Formula & Symmetry & Method & Result \\
\hline
CdI2-type magnesium diiodide & P-3m1 & PBE+D3(BJ) & unit cell volume (3 atoms) 100.4 Å³ \\
NaLaSe2 & C2/m & r²SCAN+rVV10 & unit cell volume (Z = 10) 1117 Å³; volume per atom 27.92 Å³ \\
Zr4MnCu & P4/mcc & r²SCAN & cell volume V 233.8 Å³; number of atoms in the cell 12; volume per atom 19.48 Å³ \\
Ge2Te3 & P-31m & r²SCAN+U+rVV10 & unit-cell volume (10 atoms) 294.9 Å³ \\
Hg4SSe2Te & I-42m & GGA-PBEsol & cell volume 470.5 Å³; number of atoms in the cell 16 \\
ruthenium diselenide (RuSe2) & Pa-3 & GGA-PBEsol & unit-cell volume (Z = 4) 207.1 Å³ \\
CuIn3 & P63/mmc & GGA-PBE & unit-cell volume 192.8 Å³; number of atoms in the cell 8; volume per atom 24.10 Å³ \\
CeFeSi2 & Cmcm & HSE & unit cell volume (Z = 4) 260.4 Å³ \\
MoPt2Si3 & Pmc21 & GGA-PBEsol & cell volume V 174.5 Å³; number of atoms in the cell 12 \\
BaCa2Pt7B2 & R-3m & r²SCAN & unit cell volume (hexagonal axes) 619.2 Å³; number of formula units Z 3 \\
barium metatantalate (BaTa2O6) & P63/mcm & r²SCANh & unit cell volume (18 atoms) 280.3 Å³ \\
Sr2Au2CoO2S2 & I4/mmm & vdW-DF & cell volume (18 atoms) 327.5 Å³ \\
MgTaN2 & I41/amd & r²SCAN+rVV10 & unit-cell volume 161.6 Å³; number of formula units Z 4; volume per atom 10.10 Å³ \\
YScSe2O6F2 & Pm & SevenNet-0 (machine-learned potential) & cell volume (12 atoms) 191.6 Å³ \\
hexaindium heptasulfide (In6S7) & P21/m & r²SCAN & unit cell volume (Z = 2) 609.2 Å³ \\
Co2Sn3Pb & Fmm2 & HSE12 & volume of the unit cell (24 atoms) 435.2 Å³ \\
Ca3Mo2O7 & Cmc21 & r²SCANh & unit-cell volume (Z = 4) 601.9 Å³ \\
alpha-cristobalite SiO2 & P41212 & TM & volume of the conventional unit cell 158.8 Å³; number of atoms in the cell 12 \\
Ti2FeIr & Fm-3m & optPBE-vdW & unit-cell volume (Z = 4) 229.0 Å³ \\
Li2LaScTe4 & P2/m & r²SCAN & volume of the unit cell 233.8 Å³; number of atoms in the cell 8 \\
BaHfF6 & P21212 & r²SCAN+rVV10 & unit cell volume 213.1 Å³; number of formula units Z 2 \\
wurtzite GaP & P63mc & LDA & volume of the conventional unit cell (4 atoms) 80.24 Å³ \\
BaCu2O2 & I41/amd & PET-OMat-S (machine-learned potential) & unit-cell volume 340.5 Å³; number of formula units Z 4 \\
CaZn & Pnma & HSE & cell volume 220.3 Å³; number of atoms in the cell 8 \\
Y2HfP3 & P-3m1 & HSE & unit cell volume 124.6 Å³; number of formula units Z 1 \\
MgRh6Cu & C2/m & r²SCAN & unit cell volume (16 atoms) 218.9 Å³ \\
SrMnO3 & Pm-3m & r²SCAN & conventional cell volume 54.50 Å³; number of atoms in the cell 5; volume per atom 10.90 Å³ \\
BeHfN2 & P3m1 & r²SCAN & unit-cell volume (Z = 1) 41.60 Å³; volume per atom 10.40 Å³ \\
ZrTiGe2 & Pmma & GGA-PBE & volume of the conventional unit cell 144.7 Å³; number of formula units Z 2; volume per atom 18.09 Å³ \\
TaPt & P4/nmm & HSE & unit cell volume 66.52 Å³; number of formula units Z 2 \\
stannite copper zinc tin sulphide & - & PBE+D3 & unit-cell volume (16 atoms) 316.9 Å³ \\
Mg2STe & I-42d & vdW-DF3-opt2 & unit-cell volume 442.9 Å³; number of atoms in the cell 16; volume per atom 27.68 Å³ \\